a CoSi2(110)/NdGaO3(100) stack was studied in r²SCAN+rVV10, where its minimum distance across the interface d_min equals 1.68 Å and its interface dipole (ID) equals 0.318 eV.

Bi2O3 (Pm, monoclinic) was studied in DFT-r2SCAN, where its hull distance equals 111 meV/atom, its cohesive energy equals 3.79 eV per atom, its crystal density equals 8.90 g/cc and its E_form (SOC) equals -0.999 eV per atom. When Bi2O3 (P21/c) is measured, the cohesive energy is 3.61 eV per atom (heats of formation) and the formation enthalpy is -573.9 kJ/mol. When Bi2O3 (α (bismite), P21/c) is measured, the density is 9.371 g/cm³ (298 K, X-ray density).

LiWF6 (P-1) was studied in r²SCAN+U, where its on-site magnetic moment m_W equals 0.45 μ_B.

ScGaAlN3 (P3m1) (+1.5% biaxial strain in the (0001) plane) was studied in DFT-r2SCAN, where its strain energy equals 7.613 meV/atom and its avg. in-plane stress (+ = tension) equals 8.356 GPa.

Within r²SCAN+rVV10, P2Se (C2/m, monoclinic) is found to have an energy offset between the first and second valence bands of 1.04 eV.

Within DFT (LDA), La2Rh3Hg (R-3m, rhombohedral) is found to have an electronic density of states near the Fermi level (within about 0.2 eV) of 0.702 states/eV per atom.

Within DFT-r2SCAN, FeRuPt6 (C2/m, monoclinic) is found to have a dNN(Fe–Pt) of 2.72 Å and a dNN(Ru–Pt) of 2.74 Å.

Within a hydrogen-like model (on r²SCAN's band mass), the Hf_{La} defect in LaScSe3 (Pnma, orthorhombic) (remark: a hydrogen-like estimate) is found to have a position of the defect's donor level below E_CBM of 0.01 eV and a deepest defect transition level, from the nearer of the VBM and CBM of 0.01 eV.

Within DFT-r2SCAN, the (100) face of Ca2MgPd2 (Immm, orthorhombic) (4.3 Å slab) is found to have an electronic density of states near the Fermi level (within about 0.2 eV) of 0.422 states/eV per atom.

Within HSE06+SOC, conduction-band electrons in ordered W0.875Mo0.125Se2 (P-6m2, hexagonal) is found to have a S at carrier concentration 1e+18 cm⁻³ and T = 900 K of -718 μV K⁻¹, a S at carrier concentration 1e+19 cm⁻³ and T = 900 K of -521 μV K⁻¹, a S at carrier concentration 1e+20 cm⁻³ and T = 900 K of -326 μV K⁻¹ and a S at carrier concentration 1e+21 cm⁻³ and T = 900 K of -148 μV K⁻¹.

NbMnCoIr (Pmmm, orthorhombic) was studied in DFT-r2SCAN, where its mean Bader atomic volume of niobium equals 12.9 Å³, its mean Bader atomic volume of manganese equals 11.0 Å³, its mean Bader atomic volume of cobalt equals 13.7 Å³ and its mean Bader atomic volume of iridium equals 20.4 Å³.

Rb6BrF5 (C2/m, monoclinic) was studied in r²SCAN+rVV10, where its electron DOS mass mde equals 0.46 m_0, its conduction-band effective DOS at 300 K equals 7.8e+18 per cm³, its CB1–CB2 separation equals 2.20 eV, its hole effective mass mp* equals 7.7 m_0, its DOS effective mass m*_DOS (holes) equals 14 m_0 and its effective density of states in the valence band at 300 K equals 1.3e+21 per cm³.

Ca2AgIn (Fm-3m, cubic) was studied in HISS, where its calculated bandgap energy equals 0.0 eV.

Within DFT-r2SCAN, Ba2Pd4In3Sb (P-4m2) is found to have an ε2^inter(0.5 eV) of 67, an ε2^inter(0.75 eV) of 37, an ε2^inter(1 eV) of 34, an ε2^inter(1.25 eV) of 32, an ε2^inter(1.5 eV) of 28 and an ε2^inter(2 eV) of 10.

Within DFT-r2SCAN, YMg5Ag2 (Immm) is found to have a volume-normalised absorption cross-section of a small spherical particle in water over 400–700 nm of 17 μm²/μm³ and a volume-normalised absorption cross-section of a small spherical particle in water over 700–1350 nm of 4.3 μm²/μm³.

Ta4MoFe (P4/mmm, tetragonal) was studied in DFT-r2SCAN, where its 5d-projected local density of states at the Fermi level per eV per tantalum atom equals 0.49, its 4d-projected local density of states at the Fermi level per eV per molybdenum atom equals 0.45 and its 3d-projected local density of states at the Fermi level per eV per iron atom equals 0.37.

Cl (P21/c) (at 4.5 GPa) was studied in TASK, where its calculated bandgap energy equals 2.5 eV.

The H_{i} defect in glassy O-Sr-Ti (20 at.% Sr and 20 at.% Ti, balance O) (mean of the individual site values) was studied in DFT-HSE06 (remark: this method missed its lab check; a learned potential made the glass; only 3 of 6 sites gave a value), where its vertical trap level above the valence band edge for q = 0 → +1 equals 2.45 eV and its vertical charge transition level below the CBM, charge 0 to +1 equals 2.47 eV.

Ta7Mn6 (R-3m, rhombohedral) was studied in DFT-r2SCAN, where its 5d-projected local density of states at the Fermi level per eV per tantalum atom equals 0.71 and its 3d-projected local density of states at the Fermi level per eV per manganese atom equals 0.70.

Within DFT-r2SCAN, Tl2(IO3)3 (P-1) is found to have a mean Bader atomic volume of thallium of 26.4 Å³, a mean Bader atomic volume of iodine of 16.1 Å³ and a mean Bader atomic volume of oxygen of 16.0 Å³.

Within DFT-r2SCAN, marcasite-type OsTe2 is found to have a frequency-pressure slope of the highest phonon mode of 2.8 cm-1/GPa, a Grueneisen coefficient of the highest-lying vibrational mode of 1.55, a min. Grüneisen γ (modes ≥ 50 cm-1) of 0.6 and a modulus of volume elasticity of 129 GPa.

Mg2In7 (P-31m, trigonal) was studied in DFT-r2SCAN, where its electric field gradient Vzz at Mg equals -0.57 ×10²¹ V/m², its asymmetry parameter of the electric field gradient at Mg equals 0.00, its Mg quadrupolar coupling magnitude equals 2.73 MHz and its highest nuclear quadrupole resonance frequency of magnesium equals 0.820 MHz.

Within DFT-r2SCAN, the (10-11) face of RbCrO2 (R-3m, rhombohedral) (remark: on (10−11), nearest to Cr and O) is found to have a r2SCAN E_act for surface dissociation of H2 (gas-phase initial state) of 0.11 eV, an activation barrier Ea for H2(ads) dissociation calculated with the r2SCAN functional of 0.25 eV, a r2SCAN TS energy for H2 dissociation relative to the gas-phase molecule and clean surface of 0.11 eV and a r²SCAN co-adsorption energy of adjacent H2 fragments of -0.40 eV.

Within DFT-HSE06, the (011) surface of Na2Pd3O4 (Immm) (ending in Pd over O, from the bulk band edges) is found to have a conduction band minimum below the vacuum level of 2.9 eV.